{"compound": "CoLa10NiSb11Th", "space_group": "P1, No. 1", "system": "double counting: fixed, bands: r2scan, kelvin: 600", "method": "r2SCAN+DMFT at 600 K with a fixed double counting, paramagnetic", "largest screened local moment along one axis from paramagnetic DMFT [Bohr magnetons]": 0.79, "largest DMFT instantaneous local moment m_inst along the spin quantisation axis [Bohr magnetons]": 1.49}